DFT results

DFT-r2SCAN gives SrYAgSe2S (space group Cmcm) a vibrational frequency with the highest IR intensity of 137 cm^-1, an intensity of the strongest infrared line of 414 km/mol, a sum of IR intensities of 1731 km/mol and a largest ωLO among the polar modes of 279 cm^-1.
r2SCAN+U predicts that CuB2O4 (space group I-4) has an E_f of -2.1 eV/atom.
r2SCAN with HSE06 band edges gives carbon substituting for phosphorus in CuPt-ordered Ga2AsP (space group R3m) (growth conditions giving the lowest defect formation energy) a formation energy (EF = Eg/2) of 1.15 eV.
DFT-PBEsol gives FeNiZn2 (space group P4/mmm) a speed of sound (longitudinal, polycrystalline) of 5.444 km s⁻¹, a S-wave velocity of the polycrystalline material of 2.853 km s⁻¹ and a Debye characteristic temperature from elastic data of 417.6 K.
r2SCAN+rVV10 with HSE06 band edges gives interstitial H in Hg2BeTe3 (space group Cmc21) (in the growth that favours it most) a defect formation energy of the +1 charge state for EF at the valence band edge of 1.22 eV and a defect formation energy of the -1 charge state for EF at the valence band edge of 2.54 eV.
DFT-HSE06 gives Cs2Tl2MnCl6 (space group C2/m) a max abs(m) in Mn atomic spheres of 4.53 μ_B.
DFT-r2SCAN gives Cs2K2B10O17 (space group C2/c) a size of the K NMR quadrupolar coupling CQ of 4.40 MHz and a max. NQR freq. (K) of 2.53 MHz.
DFT-r2SCAN predicts that EuH2 (space group Pnma) has a 1D u_rms(Eu) at 0 K of 0.037 Å and a 1D u_rms(H) at 0 K of 0.146 Å.